First-principles data

According to r2SCAN meta-GGA, AgPuO3 (space group Pnma) has an energy above hull of 75 meV/atom, a cohesive energy of 5.06 eV/atom, a density of 9.50 g/cm³ and a formation energy with spin-orbit coupling of -2.202 eV/atom.
According to r2SCAN meta-GGA, Pd$_2$Pt$_5$Sn (space group Pbam) has a states at the Fermi level per eV per atom of its element (Pd 4d) of 0.72, a states at the Fermi level per eV per atom of its element (Pt 5d) of 0.85, a states at the Fermi level per eV per atom of its element (Sn 5s) of 0.062 and a states at the Fermi level per eV per atom of its element (Sn 5p) of 0.14.